r²SCAN predicts that rhombohedral MnCr<sub>2</sub>HfS<sub>6</sub> (space group No. 146) has a ratio of bulk to shear moduli (K/G) of 1.90, a speed of sound (longitudinal) of 5.62 km/s, a transverse speed of sound of 3.12 km/s, an average acoustic velocity of 3.48 km/s, a Debye temp. of 391 K and a minimum lattice thermal conductivity of 0.94 W/m-K.

GGA-PBEsol gives tetragonal MgRh<sub>4</sub>Al<sub>3</sub> (space group No. 139) an electronic density of states near the Fermi level (within about 0.4 eV) of 0.194 states/eV per atom and an energy relative to the P4/mmm ordering of 2.799 meV per atom.

r²SCAN predicts that monoclinic ZrNi<sub>4</sub> (space group No. 12) has a partial DOS of Zr 4d states at E<sub>F</sub> per eV and Zr atom of 0.56 and a partial DOS of Ni 3d states at E<sub>F</sub> per eV and Ni atom of 0.85.

HSE06 predicts that interstitial H in BaGa2Si2O8 (space group C2/c) has a trap level E<sub>t</sub> − E<sub>v</sub> (+1/-1) of 4.51 eV and a trap depth E<sub>c</sub> − E<sub>t</sub> (+1/-1) of 1.49 eV.